DFT-PBEsol run on YB6 [Pm-3m, no. 221] finished: lowest optical phonon at the zone centre (negative if imaginary) = 106.3 cm⁻¹